Simulation summary

| Crystal | Symmetry | Functional | Remark | Result |
|---|---|---|---|---|
| Ce2CdN2Se2 | P42/nmc | HSE06 | - | unit cell volume (14 atoms) 288.5 Å³ |
| LiZnAs (lithium zinc arsenide) | P63/mmc, hexagonal | PBEsol | - | unit cell volume 106.0 Å³; number of atoms in the cell 6 |
| InBi3Se2Te4 | Imm2, orthorhombic | GFN1-xTB (tight binding) | doubtful: it relaxed to a cell whose proportions differ from the given one's by over 8% | unit cell volume 557.5 Å³; number of formula units Z 2; volume per atom 27.88 Å³ |
| KAlBr4 (potassium tetrabromoaluminate) | Pnna, orthorhombic | r²SCAN | - | unit cell volume (Z = 4) 824.4 Å³ |
| VMo3 | Fm-3m | vdW-DF2 | - | unit cell volume (Z = 4) 257.6 Å³ |
| UPtAs | P-3m1, trigonal | r²SCAN | - | unit cell volume (Z = 2) 126.5 Å³ |
| Cs2AuH5 | I4mm | HSE06 | - | unit cell volume (16 atoms) 376.5 Å³; volume per atom 23.53 Å³ |
| NiMn2Te4 | C2/m, monoclinic | r²SCAN | - | unit cell volume (Z = 2) 331.9 Å³; volume per atom 23.71 Å³ |
| BeSnO3 | R-3c, rhombohedral | HSE06 | - | unit cell volume (hexagonal axes) 300.9 Å³; number of atoms in the cell 30; volume per atom 10.03 Å³ |
| BaCaHf2O6 | P4/mmm, tetragonal | MACE-MPA-0 (machine-learned potential) | - | unit cell volume 143.2 Å³; number of formula units Z 1; volume per atom 14.32 Å³ |
| Cs3HSe2O8 | C2/m | HSE06 | - | unit cell volume (28 atoms) 576.8 Å³ |
| Mg3Cd4Se7 | R3m, rhombohedral | PET-MAD-S 1.6 (machine-learned potential) | - | unit cell volume (hexagonal axes) 1166 Å³; number of formula units Z 3 |
| ZnCd4Se5 | I-4 | Stillinger-Weber (force field) | - | unit cell volume 532.8 Å³; number of formula units Z 2; volume per atom 26.64 Å³ |
| Ra2AuSb | Fm-3m, cubic | r²SCAN | - | unit cell volume 610.2 Å³; number of atoms in the cell 16; volume per atom 38.14 Å³ |
| CeAgSb2 | P4/nmm, tetragonal | r²SCAN | - | unit cell volume (8 atoms) 208.5 Å³ |
| Cs2Pt3CdTl4 | R-3m | r²SCAN | - | unit cell volume (hexagonal axes) 911.1 Å³; number of formula units Z 3 |
| Ag2SiSTe2 | Cmc21, orthorhombic | PBEsol | - | unit cell volume 621.3 Å³; number of formula units Z 4; volume per atom 25.89 Å³ |
| Sr3CdB8S16 | P2 | r²SCAN | - | unit cell volume 537.3 Å³; number of formula units Z 1 |
| CsCdVBr6 | C2, monoclinic | r²SCAN+U+rVV10 | - | unit cell volume (Z = 2) 658.3 Å³ |
| pyrochlore ytterbium titanate | - | LAK | - | unit cell volume (Z = 8) 1028 Å³ |
| C15 LaRu2 | - | revPBE | - | unit cell volume (Z = 8) 465.8 Å³ |
| HgIn4As4S | R3m, rhombohedral | r²SCAN | - | unit cell volume (hexagonal axes) 843.7 Å³; number of formula units Z 3; volume per atom 28.12 Å³ |
| PdNiSn2 | P21/m, monoclinic | LDA | - | unit cell volume 137.8 Å³; number of atoms in the cell 8; volume per atom 17.23 Å³ |
| NaMnNpBr6 | P-31c | r²SCAN+U | - | unit cell volume 579.4 Å³; number of atoms in the cell 18 |
| Ag2RhBr6 | P-31m, trigonal | rVV10 | - | unit cell volume 244.9 Å³; number of formula units Z 1 |
| WAlGe | I4mm, tetragonal | SCAN | - | unit cell volume 88.79 Å³; number of atoms in the cell 6 |
| K4Na4O2I3Cl | Amm2, orthorhombic | r²SCAN | - | unit cell volume 833.8 Å³; number of atoms in the cell 28 |
| Cu2In2SSe3 | C2, monoclinic | LDA | - | unit cell volume 361.1 Å³; number of formula units Z 2 |
| Li3Ag | Fm-3m | BLYP | - | unit cell volume 270.8 Å³; number of atoms in the cell 16 |
| Nb3Au2 | I4/mmm, tetragonal | MS-B86bl | - | unit cell volume (10 atoms) 174.4 Å³ |
| (CO2)(C3N3Cl3) | Imm2, orthorhombic | r²SCAN+D4 | - | unit cell volume (24 atoms) 424.1 Å³ |
| AuCo2InSn4 | P-3m1, trigonal | PBEsol | - | unit cell volume (8 atoms) 159.6 Å³; volume per atom 19.94 Å³ |